Computed values

Task: estimate the r2SCAN+rVV10 result for rhombohedral germanium(II) telluride (at T = 300 K).
Answer: median mean free path (MFP) of heat-conducting phonons 14 nm, median speed of heat-carrying phonons 1.7 km s⁻¹ and median lifetime of heat-carrying phonons 7.8 ps

Task: estimate the HSE06 hybrid DFT result for Ru₄HfGe₃ in Pmmm.
Answer: density of electronic states g(E) within roughly 0.2 eV on either side of the Fermi level 0.128 states/eV per atom

Task: estimate the r2SCAN+rVV10 result for CsMnCmSe₃ in Cmcm.
Answer: formation energy relative to the convex hull 0.0 meV atom⁻¹, cohesive energy per atom 4.37 eV atom⁻¹, mass per unit volume 5.99 g/cc, M_tot 0.00 μB per formula unit and ΔH_f (incl. SOC) -1.616 eV atom⁻¹

Task: estimate the DFT (PBEsol) result for Heusler TiCo2Al in Fm-3m (+1.2% biaxial strain in the (001) plane).
Answer: lowest zone-center optical phonon frequency (negative if imaginary) 215.8 cm^-1